Calculated properties

| formula | space group | functional | result |
|---|---|---|---|
| A15 V3Ir | Pm-3n | HSEsol | conventional cell volume (Z = 2) 103.6 Å³ |
| Sc₂Ge₂S₅ | No. 164 | rVV10 | unit cell volume 192.6 Å³; number of formula units Z 1; volume per atom 21.40 Å³ |
| Co₂PtCu₈ | No. 12 | EAM (force field) | unit cell volume (22 atoms) 255.4 Å³; volume per atom 11.61 Å³ |
| Hf₅Bi₄ | No. 87 | BEEF-vdW | unit cell volume (Z = 2) 473.7 Å³ |
| GaAlN₂ | No. 166 | SCAN+rVV10 | unit-cell volume (hexagonal axes) 210.3 Å³; number of formula units Z 6 |
| LaRhGe₃ | No. 107 | r²SCAN | unit-cell volume (Z = 2) 198.3 Å³; volume per atom 19.83 Å³ |
| Zr₆Ti₄AgAu | No. 139 | EAM (force field) | cell volume 492.1 Å³; number of atoms in the cell 24; volume per atom 20.50 Å³ |
| Rb₁₄Cu₁₂O₁₃ | No. 221 | r²SCAN+U | cell volume (Z = 1) 835.8 Å³ |
| scandium orthoaluminate | No. 146 | GGA-PBEsol | volume of the conventional unit cell (hexagonal axes, 60 atoms) 599.8 Å³ |
| TiNbMoC2 | R3m | PET-OMat-S (machine-learned potential) | unit-cell volume (hexagonal axes, 15 atoms) 184.2 Å³ |
| Ta2N | P-3m1 | PET-OMat-S (machine-learned potential) | cell volume 40.57 Å³; number of atoms in the cell 3 |
| AuCu₂ | No. 63 | GGA-PBEsol | volume of the conventional unit cell (12 atoms) 162.1 Å³; volume per atom 13.51 Å³ |